Calculated properties

CsVAs2O8 in C2/m was studied in DFT-r2SCAN, where its magnetic moment equals 0.00 μB/formula unit.

monoclinic Sr₃CoNbN₄ in C2/c was studied in DFT-r2SCAN (remark: the magnetic order is undecided), where its magnetic moment equals 2.00 μB/formula unit.

CoNi12Ga3 in P4/mmm was studied in DFT-r2SCAN, where its magnetic moment equals 7.13 μB/formula unit.

trigonal Sn₅Sb₄Te₃ in P3̄m1 was studied in r2SCAN+rVV10, where its magnetic moment equals 0.00 μB/formula unit.

triclinic Ba₇Zn₈Hf(CO₃)₈F₁₆ in P1 was studied in DFT-r2SCAN, where its magnetic moment equals 0.00 μB/formula unit.

Within r2SCAN+rVV10, orthorhombic Tl₂SnS₃ in Pnma is found to have a magnetic moment of 0.00 μB/formula unit.

cubic Ni₆IrO₈ in Fm3̄m was studied in DFT-r2SCAN, where its magnetic moment equals 1.00 μB/formula unit.

Within rSCAN, VO₂(R) is found to have a magnetic moment of 1.00 μB/formula unit.